First-principles data

compound; space group; functional; remark; magnetic moment [μB per formula unit]
Pt4La3Ca3; Amm2; r2SCAN; -; 0.00
Li2MgC2O6; R-3; r2SCAN+rVV10; -; 0.00
Ba4Cd2SbAs3; Cm; r2SCAN+rVV10; -; 0.00
Sr3BN3; P4/mmm; r2SCAN; -; 0.00
TiCuTlTe3; P21/m; r2SCAN; -; 0.00
SrFe5OsO11; Pnma; r2SCAN+U; -; 12.00
Na6SbOI; F-43m; r2SCAN+rVV10; -; 0.00
SnCeMg; I4/mmm; r2SCAN; another spin order may be lower; 1.15